r²SCAN gives HfGa2 on top of 3C-SiC(100) an interface energy of 2.17 J/m².
r²SCAN predicts that Ba2NiGe3 (Fmmm, #69) has an elastic constant (C44) of 28.5 GPa, an elastic constant (C55) of 37.2 GPa and an elastic constant (C66) of 27.8 GPa.
vdW-DF-cx predicts that Pt2NiCuAl6 (P3m1, #156) has a density of states within about 0.4 eV of the Fermi level of 0.211 states/eV per atom.
r²SCAN gives La2PtCu3Al4 (P-4m2, #115) a permittivity at 633 nm (ε1) of -4.4 and a permittivity at 633 nm (ε2) of 13.